DFT results

crystal, space group, functional, valence-band effective DOS at 300 K [per cm³], splitting between the top valence band and the next same-spin band [eV], ΔE to VB top of opposite spin [eV]
AgCs2F8, No. 12, DFT-r2SCAN, 2.4e+20, 0.18, 0.53
CaMn3O13P3, No. 11, r²SCAN+U, 1.6e+20, 0.00, 0.76